formula & space group & theory & remark & result \\
\hline
tetragonal SrZrO3 & I4/mcm & rigid-ion Morse (force field) & - & volume of the unit cell (Z = 4) 282.4 Å³ \\
HgZn$_4$Te$_5$ & Imm2, No. 44 & DFT-r2SCAN & - & volume of the unit cell 596.2 Å³; number of formula units Z 2 \\
hexagonal Rb3Sb & P63/mmc & CHGNet 0.3.0 (machine-learned potential) & - & volume of the unit cell 401.3 Å³; number of atoms in the cell 8; volume per atom 50.16 Å³ \\
scandium trihydride & Fm-3m, No. 225 & DFT-PBE & - & volume of the unit cell 107.8 Å³; number of atoms in the cell 16 \\
ScAu$_3$Al$_2$ & P4/mmm, No. 123 & DFT-PBEsol & - & volume of the unit cell (Z = 1) 101.2 Å³ \\
BaAl$_2$SnO$_6$ & P4/mmm, No. 123 & rigid-ion Morse (force field) & - & volume of the unit cell 107.5 Å³; number of formula units Z 1 \\
In$_2$CuVS$_4$ & Amm2, No. 38 & MACE-MPA-0 (machine-learned potential) & doubtful: it relaxed to a cell whose proportions differ from the given one's by over 8% & volume of the unit cell (Z = 2) 368.3 Å³ \\
PbSnCl$_6$ & R3, No. 146 & PBE+D3(BJ) & - & volume of the unit cell (hexagonal axes) 705.6 Å³; number of formula units Z 3 \\
NaGdRu$_3$Si$_2$As & P4/nmm, No. 129 & DFT-r2SCAN & - & volume of the unit cell 281.9 Å³; number of atoms in the cell 16; volume per atom 17.62 Å³ \\
low quartz (silica) & - & MACE-MPA-0 (machine-learned potential) & - & volume of the unit cell 120.3 Å³; number of formula units Z 3; volume per atom 13.37 Å³ \\
Mn$_4$Co$_8$Ge$_3$P & Pm-3m, No. 221 & DFT-r2SCAN & - & volume of the unit cell (Z = 1) 181.1 Å³ \\
K$_2$BaSi$_4$ & Ima2, No. 46 & CHGNet 0.3.0 (machine-learned potential) & doubtful: it relaxed to a cell whose proportions differ from the given one's by over 8% & volume of the unit cell (Z = 8) 1703 Å³ \\
MgCu2GeSe4 & I-42m & PET-OMat-S (machine-learned potential) & - & volume of the unit cell 372.4 Å³; number of atoms in the cell 16 \\
AgAlTe2 & P-3m1 & DFT-PBE & - & volume of the unit cell 101.5 Å³; number of atoms in the cell 4 \\
Ni$_4$OsTa$_3$Te$_4$ & P2/m, No. 10 & r²SCAN+rVV10 & - & volume of the unit cell 458.6 Å³; number of formula units Z 2 \\
AgAl7 & Cmmm & DFT (LDA) & - & volume of the unit cell (16 atoms) 253.2 Å³; volume per atom 15.83 Å³ \\
CdZnTe2 & Cm & SevenNet-0+D3(BJ) (machine-learned potential) & - & volume of the unit cell 499.8 Å³; number of atoms in the cell 16 \\
Zr$_3$AsTe$_3$ & P2$_1$/m, No. 11 & DFT-r2SCAN & - & volume of the unit cell 370.2 Å³; number of atoms in the cell 14 \\
TlIn$_4$I$_5$ & Immm, No. 71 & DFT-PBEsol & - & volume of the unit cell 792.5 Å³; number of atoms in the cell 20 \\
CuSnBi & F-43m, No. 216 & PET-OMAD-S (machine-learned potential) & - & volume of the unit cell (Z = 4) 284.9 Å³ \\
BaAg2S2 & I41/amd & DFT-r2SCAN & - & volume of the unit cell 536.2 Å³; number of atoms in the cell 20 \\
Mn$_2$IrBe$_3$ & P6$_3$/mmc, No. 194 & DFT-r2SCAN & - & volume of the unit cell (Z = 2) 134.6 Å³ \\
Cu$_2$Al$_3$ & I4/mmm, No. 139 & PET-OMat-S (machine-learned potential) & - & volume of the unit cell (Z = 2) 140.7 Å³; volume per atom 14.07 Å³ \\
Ba$_{16}$FeGe$_{15}$Si$_{16}$ & R3, No. 146 & r²SCANh & - & volume of the unit cell (hexagonal axes) 3830 Å³; number of atoms in the cell 144 \\
V$_3$CuAg & Fmm2, No. 42 & DFT-r2SCAN & - & volume of the unit cell (20 atoms) 273.8 Å³ \\
chromium sulfide bromide & Pmmn, No. 59 & DFT-PBE & - & volume of the unit cell (6 atoms) 154.7 Å³ \\
Ca$_2$Fe$_3$CoSi$_4$ & C222, No. 21 & DFT-PBEsol & - & volume of the unit cell (Z = 2) 295.4 Å³ \\
BaSrBiTaO$_6$ & R3, No. 146 & optB88-vdW & - & volume of the unit cell (hexagonal axes) 471.7 Å³; number of formula units Z 3 \\
BeHg4S3Te2 & R3m & DFT-PBEsol & - & volume of the unit cell (hexagonal axes, Z = 3) 790.3 Å³; volume per atom 26.34 Å³ \\
Pb4SSeTe2 & C2/m, monoclinic & SevenNet-0 (machine-learned potential) & - & volume of the unit cell 511.3 Å³; number of formula units Z 2 \\
Rb3MnH6 & Fm-3m & PET-OMat-S (machine-learned potential) & - & volume of the unit cell 679.6 Å³; number of atoms in the cell 40 \\
GaB$_3$N$_2$P$_2$ & Cm, No. 8 & PBE+D3(BJ) & - & volume of the unit cell (32 atoms) 350.8 Å³ \\